Simulation summary

monoclinic EuS2 [P21/c, no. 14] was studied in time-dependent LDA, where its main peak position of the TDDFT energy-loss function equals 18.9 eV.
cubic Cs2NaCrCl6 [Fm-3m, no. 225] was studied in time-dependent LDA, where its main peak position of the TDDFT energy-loss function equals 22.4 eV.
RaRuCl6 [R-3m] was studied in time-dependent LDA, where its main peak position of the TDDFT energy-loss function equals 23.1 eV.
V3B3C [Cmcm] was studied in time-dependent r2SCAN, where its main peak position of the TDDFT energy-loss function equals 25.4 eV.
Within time-dependent LDA, LiBaCl3 [Pm-3m] is found to have a main peak position of the TDDFT energy-loss function of 24.0 eV.
hexagonal Re3Tc [P63/mmc, no. 194] was studied in time-dependent LDA, where its main peak position of the TDDFT energy-loss function equals 28.6 eV.
MoTc3Al2B4 [Amm2] was studied in time-dependent LDA, where its main peak position of the TDDFT energy-loss function equals 24.1 eV.
Within time-dependent LDA, V2MoRh9 [R3m] is found to have a main peak position of the TDDFT energy-loss function of 29.6 eV.